First-principles data

Calculations on Ca₃PN in R3̄c, no. 167 with a symmetry test for piezoelectricity yield a maximum shear-mode piezoelectric charge constant among all cuts of 0.0 pC/N.